Calculations on Mo3 Re1 S8 in P-6m2, no. 187 with PBE+D3(BJ) yield a unit cell volume of 205.2 Å³ and a number of formula units Z of 1. With GGA-PBE, we obtain for Au2 Bi1 La2 in P4/mbm, no. 127 a unit cell volume of 279.6 Å³ and a number of atoms in the cell of 10. Calculations on SnTi2Te6 in P-31m with HSE06+D3(BJ) yield a unit cell volume (9 atoms) of 240.6 Å³ and a volume per atom of 26.74 Å³. Calculations on Cl4 Cs2 F2 Hf1 in C2/m, no. 12 with r²SCAN+rVV10 yield a cell volume V (18 atoms) of 516.4 Å³. Calculations on cinnabar-type CdTe with r2SCAN meta-GGA yield a unit cell volume (6 atoms) of 188.8 Å³. Calculations on 4H-SiC with GFN1-xTB (tight binding) yield a volume of the conventional unit cell (Z = 4) of 90.36 Å³. With GGA-PBEsol, we obtain for Os1 Y1 in P6_3/mmc, no. 194 a volume of the unit cell (Z = 2) of 91.52 Å³. With MACE-MPA-0 (machine-learned potential), we obtain for Mo2Co5Rh in Amm2 a unit cell volume (16 atoms) of 194.0 Å³ and a volume per atom of 12.12 Å³. Calculations on La3 Lu1 S3 Se3 Y2 in Cm, no. 8 with r²SCAN+SOC yield a cell volume of 584.4 Å³ and a number of atoms in the cell of 24. Calculations on Al4 As1 N2 P1 in I-42m, no. 121 with SevenNet-l3i5 (machine-learned potential) yield a unit cell volume (16 atoms) of 243.7 Å³. With N12, we obtain for ordered BaRu2As1.5P0.5 in Amm2, no. 38 a volume of the conventional unit cell of 402.5 Å³, a number of atoms in the cell of 20 and a volume per atom of 20.12 Å³. Calculations on Li1 Mg1 P1 in Pnma, no. 62 with GGA-PBE yield a volume of the conventional unit cell of 190.5 Å³ and a number of atoms in the cell of 12. With r2SCAN meta-GGA, we obtain for Al5 Co1 Cu3 Ni1 in P4mm, no. 99 a unit cell volume (Z = 1) of 123.6 Å³. With r2SCAN meta-GGA, we obtain for TaSn2 in P6222 a cell volume (9 atoms) of 184.9 Å³ and a volume per atom of 20.55 Å³. Calculations on Ti5Ru3 in P4/mmm with vdW-DF-C09 yield a cell volume V of 117.6 Å³ and a number of atoms in the cell of 8. With GGA-PBEsol, we obtain for Mo1 N1 Ti1 in I-4m2, no. 119 a unit cell volume (12 atoms) of 140.5 Å³. With r2SCAN meta-GGA, we obtain for Cd1 F6 Rh1 in R-3, no. 148 a volume of the conventional unit cell (hexagonal axes) of 327.2 Å³, a number of atoms in the cell of 24 and a volume per atom of 13.63 Å³. With GGA-PBEsol, we obtain for Ir7 W1 in Fm-3m, no. 225 a unit cell volume of 453.6 Å³, a number of formula units Z of 4 and a volume per atom of 14.17 Å³. Calculations on Cs1 I5 S1 Ta1 Tl1 in Imm2, no. 44 with GGA-PBEsol yield a volume of the conventional unit cell of 690.1 Å³, a number of atoms in the cell of 18 and a volume per atom of 38.34 Å³. With r²SCAN+U+rVV10, we obtain for Cl5 Fe1 Fr3 in I4/mcm, no. 140 a unit-cell volume of 1271 Å³ and a number of atoms in the cell of 36. Calculations on As2 K1 Pt2 in P4/nmm, no. 129 with r2SCAN meta-GGA yield a cell volume V of 202.2 Å³, a number of atoms in the cell of 10 and a volume per atom of 20.22 Å³. With r²SCAN+D4, we obtain for Cu1 Ga1 Se1 Te1 in I2_12_12_1, no. 24 a unit cell volume (Z = 4) of 387.1 Å³. Calculations on Ca3 O6 Te1 in R-3, no. 148 with HSE06 hybrid DFT yield a conventional cell volume (hexagonal axes) of 844.2 Å³ and a number of atoms in the cell of 60. Calculations on IrPt2 in C2/m with HSE06 hybrid DFT yield a cell volume of 88.44 Å³, a number of atoms in the cell of 6 and a volume per atom of 14.74 Å³.